Calculated properties

Calculations on monoclinic PuRb₂CsF₆ (P2₁/c, #14) with r²SCAN+U yield a cell volume V (20 atoms) of 463.2 Å³ and a volume per atom of 23.16 Å³.
With GFN1-xTB (tight binding), we obtain for rhombohedral ordered Ga₀.₄Al₀.₆P (R3m, #160) a volume of the unit cell (hexagonal axes, 30 atoms) of 654.2 Å³.
Calculations on Rb2LiYI6 (Fm-3m) with DFT-r2SCAN yield a cell volume V of 1702 Å³ and a number of atoms in the cell of 40.
With r²SCAN+D3(BJ)-ATM, we obtain for La3Lu3Bi2O6 (Cm) a unit cell volume of 553.1 Å³ and a number of formula units Z of 2.
With DFT-r2SCAN, we obtain for tetragonal ReCsBr₄ (P4/mmm, #123) a cell volume V (Z = 2) of 540.8 Å³ and a volume per atom of 45.07 Å³.
With DFT-PBEsol, we obtain for trigonal Zn₂Hg₃CdS₆ (P3m1, #156) a unit cell volume (Z = 1) of 278.6 Å³.
With optB88-vdW, we obtain for ZrTiPbO2 (Cmcm) (remark: doubtful) a unit cell volume (20 atoms) of 316.2 Å³ and a volume per atom of 15.81 Å³.
With SevenNet-0 (machine-learned potential), we obtain for trigonal Sc₃Sb₂Te (P3̄m1, #164) a cell volume V (Z = 1) of 155.4 Å³ and a volume per atom of 25.89 Å³.
With DFT-PBEsol, we obtain for ZrTiV2Si4 (Pmmm) a unit-cell volume of 113.3 Å³ and a number of atoms in the cell of 8.
With DFT-r2SCAN, we obtain for Cu3ZrF13 (Cm) a unit cell volume (Z = 4) of 909.8 Å³ and a volume per atom of 13.38 Å³.
With DFT-r2SCAN, we obtain for La2PdCu (P4/mmm) a conventional cell volume of 97.88 Å³, a number of formula units Z of 1 and a volume per atom of 24.47 Å³.
Calculations on tetragonal Co₂SrSb₂ (I4/mmm, #139) with PET-OMat-S (machine-learned potential) yield a volume of the unit cell (Z = 2) of 214.3 Å³ and a volume per atom of 21.43 Å³.
With DFT-r2SCAN, we obtain for tetragonal Ru₄TaLaGe₃ (I4mm, #107) a cell volume of 304.0 Å³ and a number of formula units Z of 2.
With r²SCAN+rVV10, we obtain for triclinic NbAlInSe₅ (P1̄, #2) a volume of the conventional unit cell (64 atoms) of 1626 Å³.
With DFT-PBEsol, we obtain for trigonal Li₂PtY₃ (P3̄m1, #164) a cell volume of 132.0 Å³ and a number of atoms in the cell of 6.
Calculations on orthorhombic C₃H₅CdNO₂S (P2₁2₁2₁, #19) with r²SCAN+rVV10 yield a cell volume V of 501.3 Å³ and a number of atoms in the cell of 52.
Calculations on tetragonal In₂Pt₂Ba (I4/mmm, #139) with r²SCAN+SOC yield a unit-cell volume of 242.0 Å³ and a number of formula units Z of 2.
With DFT-PBEsol, we obtain for orthorhombic PtPdZrHfSi₂ (Pmc2₁, #26) a volume of the conventional unit cell of 190.8 Å³ and a number of formula units Z of 2.
Calculations on monoclinic ordered Sr₀.₅Ca₁.₅IrAuIn₄ (Cm, #8) with DFT-r2SCAN yield a unit cell volume (32 atoms) of 752.3 Å³ and a volume per atom of 23.51 Å³.
With DFT (LDA), we obtain for trigonal Bi₂PCl (P3m1, #156) a volume of the conventional unit cell (12 atoms) of 318.6 Å³.
Calculations on NaLaScSbO6 (Pc) with DFT-r2SCAN yield a cell volume (20 atoms) of 251.8 Å³.
With DFT-PBEsol, we obtain for rhombohedral Pb₂AlNaO₆ (R3, #146) a unit-cell volume (hexagonal axes) of 368.4 Å³ and a number of atoms in the cell of 30.
With DFT-PBEsol, we obtain for rhombohedral CdLaPS (R3̄m, #166) a unit cell volume (hexagonal axes) of 575.0 Å³ and a number of atoms in the cell of 24.
Calculations on orthorhombic TiHfMg₄S₈ (P222₁, #17) with MS2 yield a unit cell volume of 579.0 Å³ and a number of formula units Z of 2.